{"formula": "LaHS2", "sg": "P2_1/m", "case": "uniaxial [100] strain of -1%", "xc": "HISS", "computed min. direct gap [eV]": 3.765, "E_strained − E_unstrained [meV atom⁻¹]": 0.462, "uniaxial normal stress (compression negative) [GPa]": -0.655}